DFT results

With r²SCAN+rVV10, we obtain for a GaF3(01-12) [R-3c]/AlN(11-20) [P63mc] junction a work of separation of 2.23 J/m², a shortest distance across of 1.73 Å and an interface dipole of 3.49 eV.
With r²SCAN+rVV10, we obtain for NaCu2ZrCl8 (P-1) a magnetisation of 0.041 T.
Calculations on CaO2Tl2 (#166) with HSE06 yield a calculated least direct gap of 2.33 eV, a calculated band gap with spin-orbit coupling of 2.26 eV and a calculated least direct gap with spin-orbit coupling of 2.27 eV.
With r2SCAN, we obtain for C2Cs2O6Sr (#166) a mean Bader charge (Cs) of 0.87 e, a mean Bader charge (Sr) of 1.70 e, a mean Bader charge (C) of 2.34 e and a mean Bader charge (O) of -1.35 e.